Calculated properties

ordered TiGe0.5Si0.5(100) surface in P2_1/m (top layer TiSi, then Ge) was studied in r2SCAN, where its shift of the outer Si atoms toward the vacuum, relative to the slab midplane equals -0.04 Å and its shift of the outer Ti atoms toward the vacuum, relative to the slab midplane equals -0.17 Å.